compound, space group, system, functional, remark, result, experiment
SnS, Fddd, -, r2SCAN+rVV10, -, E_hull 62 meV/atom; cohesive energy per atom 3.73 eV atom⁻¹; density 5.07 g/cm³; spin-orbit-corrected formation energy per atom -0.449 eV atom⁻¹, "SnS (GeS type, Pnma): density = 5.19 g/cm³ (X-ray density, X-ray diffraction); SnS (Pnma): cohesive energy = 682 kJ/mol, or 3.53 eV per atom (heats of formation), formation enthalpy = -100 kJ/mol (298 K)"
trigonal ZrNi₃Zn₂, P-3m1, -, r²SCAN, -, net magnetization 0.01 μ_B/atom, -
Mo4Cr3, P6/mmm, "neutral Mo vacancy (15-fold site), 28-atom cell, Cr-rich", LDA, doubtful: it includes the strain energy of another functional's geometry, formation energy 4.47 eV, -
monoclinic Mg₂MnN₂, C2/m, -, r²SCAN, -, net magnetization 0.00 μ_B/atom, -